ZrGe (Cmcm) by r²SCAN → total magnetic moment per formula unit 0.00 μB